Calculated properties

- tetragonal ZrPt6Al (P4/mmm): PBEsol calculated VBM–CBM gap 0.00 eV